When TlGeTe3 (R-3, No. 148) is calculated with r2SCAN+rVV10, the conventional cell volume (hexagonal axes) is 969.0 Å³ and the number of atoms in the cell is 30. When BaCa2 intermetallic (Immm, No. 71) is calculated with DFT-r2SCAN, the conventional cell volume (Z = 2) is 301.1 Å³. We ran r2SCAN0 on kesterite CuAgZnSnS4 and found that its conventional cell volume (16 atoms) is 341.1 Å³. We ran DFT-PBEsol on KGaSiSeS3 (P1, No. 1) and found that its conventional cell volume (Z = 1) is 186.4 Å³. We ran DFT-PBEsol on SrCrMoO6 (strontium chromium molybdenum oxide) (Cm, No. 8) and found that its conventional cell volume (18 atoms) is 298.9 Å³. We ran r2SCAN+rVV10 on WMoTe4 (tungsten molybdenum telluride) (Cmm2, No. 35) and found that its conventional cell volume is 315.8 Å³ and its number of atoms in the cell is 12. When IrRhAl6 intermetallic (C2/m, No. 12) is calculated with DFT-PBEsol, the conventional cell volume is 486.2 Å³ and the number of formula units Z is 4. We ran PET-OMat-S (machine-learned potential) on In2Al3Sb5 (indium aluminum antimonide) (R3m, No. 160) and found that its conventional cell volume (hexagonal axes) is 979.4 Å³ and its number of atoms in the cell is 30. We ran PET-OMat-S (machine-learned potential) on Li2AlIrO4 (P2/m) and found that its conventional cell volume is 73.35 Å³, its number of formula units Z is 1 and its volume per atom is 9.168 Å³. When BiBO3 (P213) is calculated with DFT-r2SCAN, the conventional cell volume is 272.0 Å³ and the number of formula units Z is 4. When Rh3CuAl2 intermetallic (P4/mmm, No. 123) is calculated with DFT-r2SCAN, the conventional cell volume (6 atoms) is 78.29 Å³. When SbGaSSe2 (R3m, No. 160) is calculated with r2SCAN+D3(BJ), the conventional cell volume (hexagonal axes, Z = 3) is 384.7 Å³. We ran rev-vdW-DF2 on YSc2N (yttrium scandium nitride) (R-3m, No. 166) and found that its conventional cell volume (hexagonal axes) is 231.2 Å³, its number of atoms in the cell is 12 and its volume per atom is 19.27 Å³. When CaMg2Au3 intermetallic (P4/mmm, No. 123) is calculated with r2SCAN+SOC, the conventional cell volume (Z = 1) is 115.6 Å³ and the volume per atom is 19.27 Å³. When CmVO4 (I4_1/amd, No. 141) is calculated with DFT-r2SCAN, the conventional cell volume is 342.0 Å³ and the number of atoms in the cell is 24. When Bi2Te2S (R3m, No. 160) is calculated with HSE06+D3, the conventional cell volume (hexagonal axes, Z = 3) is 448.4 Å³.